Within r2SCAN+rVV10, Ga2Se2S (I4_1md) is found to have a per-axis rms displacement of Ga atoms from equilibrium at 298 K of 0.121 Å, a per-axis rms displacement of Se atoms from equilibrium at 298 K of 0.119 Å and a per-axis rms displacement of S atoms from equilibrium at 298 K of 0.176 Å.
Within r²SCAN, GaSnO(BO3) (Pnma) is found to have a per-axis rms displacement of Ga atoms from equilibrium at 298 K of 0.070 Å, a per-axis rms displacement of Sn atoms from equilibrium at 298 K of 0.080 Å, a per-axis rms displacement of B atoms from equilibrium at 298 K of 0.074 Å and a per-axis rms displacement of O atoms from equilibrium at 298 K of 0.081 Å.